Formula; Symmetry; Theory; Volume [A^3/atom]
Co4AgFe; Pmm2; MACE-MPA-0 (machine-learned potential); 12.4